DFT results

At the the study of a defect (r2SCAN+rVV10, along one configuration coordinate) level, a N dopant on an O site (NO) in carbon dioxide in Pa-3 (remark: relaxed again to a volume 8% smaller than its try's) shows a HR factor of the defect of 3.9 and an acceptor emission bandwidth at RT of 0.627 eV.